TiFeRuSi (F-43m), B on Si's site; HSE06; acceptor ionization energy (0/−) 0.00 eV; (0/−) level's depth below the conduction band minimum 1.37 eV